DFT results

Ni7As [Fm-3m], (110) facet / DFT-r2SCAN / surface formation energy: 2.04 J m-2